Crystal	Symmetry	System	Functional	Result
MgBeSi2P4	I-4	Tb on Mg's site, in the growth that favours it most	r2SCAN with HSE06 band edges	energy of formation for net charge +1 with the electron chemical potential at the VBM 0.94 eV; energy of formation for net charge 0 with the electron chemical potential at the VBM 2.86 eV; energy of formation for net charge -1 with the electron chemical potential at the VBM 5.12 eV
GaSi3C3N	Pm	-	r²SCAN	electron effective mass m* 0.44 m0
N4Na2O8Pd	Pna21, orthorhombic	-	r²SCAN	mean Na Bader volume 8.9 Å³; mean Pd Bader volume 16.8 Å³; mean N Bader volume 8.0 Å³; mean O Bader volume 16.1 Å³
In2Sn7	P-31m	-	r²SCAN	ε″ (interband, 3 eV) 8.3; ε″ (interband, 5 eV) 1.3
C26H28N6	P-1	-	r2SCAN+rVV10	hole mass 7° off the c-axis 9.7 m0; valence-band hole effective mass at an angle of 8° to a 22 m0
Br12Cs4LiMn3	Im-3m, cubic	-	HSE06	largest unsigned sphere-projected magnetic moment among manganese sites 4.41 μB
Cu4S4Ti	I-42m, tetragonal	at 600 K	r²SCAN	lattice thermal conductivity (k_L) 1.7 W/(m K); lattice thermal conductivity κ_l in the absence of isotopic disorder 1.7 W/(m K); lattice thermal conductivity at a grain size of 100 nm 1.2 W/(m K); lattice thermal diffusivity α_L 0.72 mm²/s; volumetric heat capacity at constant volume 2.35 MJ/(m³ K); specific-heat-weighted anharmonic phonon linewidth in percent of frequency 7.6
Cd2K2PuTe4	C2/m, monoclinic	-	r2SCAN+rVV10	Pu spin moment magnitude (with SOC) 5.21 μB